Simulation summary

crystal, symmetry, method, result
Sc10Sn3Te3, P-62m, DFT (r2SCAN), Sc 3d partial density of states at the Fermi level per eV per Sc atom 0.71; Sn 5s partial density of states at the Fermi level per eV per Sn atom 0.003; Sn 5p partial density of states at the Fermi level per eV per Sn atom 0.073; Te 5s partial density of states at the Fermi level per eV per Te atom 0.010; Te 5p partial density of states at the Fermi level per eV per Te atom 0.044
CaHg4F12, I4/mmm, DFT (r2SCAN), Ca 3d partial density of states at the Fermi level per eV per Ca atom 0.004; Hg 5d partial density of states at the Fermi level per eV per Hg atom 0.46; F 2p partial density of states at the Fermi level per eV per F atom 0.28
NiRhSi, P4/nmm, DFT (r2SCAN), Ni 3d partial density of states at the Fermi level per eV per Ni atom 0.77; Rh 4d partial density of states at the Fermi level per eV per Rh atom 0.79; Si 3p partial density of states at the Fermi level per eV per Si atom 0.21
Ca2Rh3Al9, C2/c, DFT (r2SCAN), Ca 3d partial density of states at the Fermi level per eV per Ca atom 0.45; Rh 4d partial density of states at the Fermi level per eV per Rh atom 0.32; Al 3p partial density of states at the Fermi level per eV per Al atom 0.30
Ti3NiPd3As4, Pm, DFT (r2SCAN), Ti 3d partial density of states at the Fermi level per eV per Ti atom 0.36; Ni 3d partial density of states at the Fermi level per eV per Ni atom 0.14; Pd 4d partial density of states at the Fermi level per eV per Pd atom 0.085; As 4s partial density of states at the Fermi level per eV per As atom 0.003; As 4p partial density of states at the Fermi level per eV per As atom 0.071
Mg2AgAu5, I4/mmm, DFT (r2SCAN), Ag 4d partial density of states at the Fermi level per eV per Ag atom 0.048; Au 5d partial density of states at the Fermi level per eV per Au atom 0.082
YCo4Al8, I4/mmm, DFT (r2SCAN), Y 4d partial density of states at the Fermi level per eV per Y atom 0.30; Co 3d partial density of states at the Fermi level per eV per Co atom 0.68; Al 3p partial density of states at the Fermi level per eV per Al atom 0.16
La6Mg2CoRu, Fm-3m, DFT (r2SCAN), La 5d partial density of states at the Fermi level per eV per La atom 1.28; La 4f partial density of states at the Fermi level per eV per La atom 0.13; Co 3d partial density of states at the Fermi level per eV per Co atom 0.21; Ru 4d partial density of states at the Fermi level per eV per Ru atom 0.21
NiCu2Zn, C2/m, DFT (r2SCAN), Ni 3d partial density of states at the Fermi level per eV per Ni atom 0.55; Cu 3d partial density of states at the Fermi level per eV per Cu atom 0.095; Zn 3d partial density of states at the Fermi level per eV per Zn atom 0.010
Mo5B3, I4/mcm, DFT (r2SCAN), Mo 4d partial density of states at the Fermi level per eV per Mo atom 0.67; B 2p partial density of states at the Fermi level per eV per B atom 0.11
Ca2Pt2Ga3Ge, Cm, DFT (r2SCAN), Ca 3d partial density of states at the Fermi level per eV per Ca atom 0.30; Pt 5d partial density of states at the Fermi level per eV per Pt atom 0.21; Ga 4s partial density of states at the Fermi level per eV per Ga atom 0.048; Ga 4p partial density of states at the Fermi level per eV per Ga atom 0.34; Ge 4s partial density of states at the Fermi level per eV per Ge atom 0.040; Ge 4p partial density of states at the Fermi level per eV per Ge atom 0.32
La2Ir, Pnma, DFT (r2SCAN), La 5d partial density of states at the Fermi level per eV per La atom 0.74; La 4f partial density of states at the Fermi level per eV per La atom 0.071; Ir 5d partial density of states at the Fermi level per eV per Ir atom 0.11